With PBEsol+DMFT, we obtain for Nb2Co4AlGa in P4/mmm (1 + 1 superlattice) an electronic heat capacity coefficient γ of 52.504 mJ/(mol K²).